DFT results

Compound	Symmetry	Case	Method	Remark	Result
triclinic C<sub>19</sub>H<sub>14</sub>O<sub>4</sub>	P-1	-	r2SCAN with spin–orbit coupling	-	spin splitting ΔE<sub>VB</sub> 0.00 meV; spin-splitting parameter α of the valence band 0.00 eV Å; spin splitting Δ<sub>CB</sub> 0.00 meV; coefficient α of the linear-in-k spin splitting in the conduction band 0.00 eV Å
tetragonal KGa<sub>3</sub>	I-4m2	-	r2SCAN with spin–orbit coupling	-	r²SCAN bandgap including SOC 0.41 eV
monoclinic Na<sub>3</sub>YSc<sub>2</sub>Se<sub>6</sub>	C2/m	-	HSE06	-	calculated band-gap energy 2.37 eV
monoclinic palladous nitrate	P2<sub>1</sub>/c	T = 300 K	r2SCAN+rVV10	-	cubic anharmonic force as a percentage of the harmonic force at classical thermal displacements 12
monoclinic BiScS<sub>3</sub>	P2<sub>1</sub>/m	vacancy on the Bi sublattice (V<sub>Bi</sub>)	HSE06	-	(−/+) transition level above the valence band 0.79 eV; (−/+) transition level below the conduction band 1.02 eV; (3−/−) transition level above the valence band 1.03 eV; (3−/−) transition level below the conduction band 0.78 eV
monoclinic Tm<sub>8</sub>Rh<sub>5</sub>C<sub>12</sub>	C2/m	-	r2SCAN	-	DOS at E<sub>F</sub> 0.18 per eV per atom
monoclinic CdPuF<sub>5</sub>	C2/c	-	r2SCAN+U	-	magnetic moment per atom 0.71 μB per atom
Sm3BeCrS7	P63	-	r2SCAN	-	elastic stiffness constant C<sub>11</sub> 110 GPa; elastic stiffness constant C<sub>12</sub> 29.6 GPa; elastic stiffness constant C<sub>13</sub> 43.3 GPa; elastic stiffness constant C<sub>33</sub> 113 GPa; elastic stiffness constant C<sub>44</sub> 43.2 GPa
In2TiO5	Cmcm	-	r2SCAN	-	electron polaron coupling constant α 2.61; polaron binding energy for electrons 187 meV; polaron mass for electrons 1.9 m_e; α<sub>h</sub> 3.65; hole polaron binding energy 269 meV; effective mass of the hole polaron 7.4 m_e
melt-quenched amorphous germanium-tellurium-selenium (13 at.% Ge, 14 at.% Te and 73 at.% Se)	-	-	r2SCAN with HSE06's shift	a learned potential made the glass; this method failed a lab check: Tauc gap, between like materials	calculated E<sub>Tauc</sub> 1.203 eV
rhombohedral V<sub>2</sub>GaC	R3m	-	r2SCAN	-	maximum ρλ over the transport axes 34.9 ×10⁻¹⁶ Ω m²
monoclinic CaScLiS<sub>3</sub>	C2/m	-	PET-MAD-S 1.6 (machine-learned potential)	-	lowest zone-centre optic mode frequency (negative when imaginary) 95.68 cm^-1
LaPdIn6	P4/mmm	-	r2SCAN	-	formation energy -0.45 eV atom⁻¹
leiteite zinc metaarsenite	-	Se substituting for As (Se<sub>As</sub>), at (0.49, 0.72, 0.91) on a 4e lattice site	r2SCAN+rVV10 with HSE06 band edges	further charges may be stable	E<sub>ZPL</sub> (hole capture, initial charge -1) 2.76 eV; relaxation energy for hole capture in charge state -1 0.93 eV; average vibrational quantum for hole capture by a center of charge -1 48 meV; lower limit of the Huang-Rhys parameter for hole capture at q = -1 19.1; classical activation barrier to radiationless hole capture at a centre of charge -1 0.91 eV; emission maximum assuming radiative hole capture by a center of charge -1 1.83 eV
PdAu2AgIn2	R3m	-	HSEsol	-	near-Fermi-level density of states (DOS, window half-width ≈ 0.2 eV) 0.340 states/eV per atom
tetragonal Y<sub>4</sub>Au<sub>3</sub>Li	P4/mmm	-	HSEsol	-	lowest zone-centre optic mode frequency (negative when imaginary) 40.19 cm^-1